DFT results

Calculations on CrTa2Se6 (space group C2/m) with r2SCAN+rVV10 yield an absolute value of the nuclear quadrupole coupling constant of tantalum of 1206 MHz and a highest NQR transition frequency for Ta of 258 MHz.
Calculations on a tetragonal Ni3P(110)/tetragonal BaHI(001) junction with r2SCAN+rVV10 yield a minimum atom–atom distance between film and substrate of 2.61 Å and an interfacial dipole shift of 0.68 eV.
With rVV10, we obtain for Ti2S4Br3Cl (space group P1) a bulk modulus K of 27 GPa.
With r²SCAN, we obtain for MnFe4IrSi2 (space group P-4m2) a bulk modulus K of 195 GPa.
Calculations on SnPtSSe3 (space group Cm) with rev-vdW-DF2 yield a lowest photon energy hν with α ≥ 10 μm⁻¹ of 1.143 eV, a reflectance at 589 nm of 46.21 %, a refractive index at 589 nm of 4.284, a k at 589 nm of 1.983, a refractive index at 193 nm of 1.779 and a k at 193 nm of 2.244.
Calculations on C22H18 (space group P-1) with r2SCAN+rVV10 yield a hull distance of 421 meV/atom, a cohesion energy of 5.02 eV atom⁻¹ and a crystallographic density Dx of 1.44 g cm⁻³.
With r2SCAN+rVV10, we obtain for InTe2Se (space group P2_1/c) a shear modulus of 13 GPa and a Young's modulus E of 32 GPa.
Calculations on a bilayer with MoxW1−xS2 (x = 0.25) on top of WSSe with r2SCAN+rVV10 yield a binding energy per unit area of 18.0 meV/Å², an interfacial distance of 3.50 Å and a dipole-induced potential step at the interface of 0.0643 eV.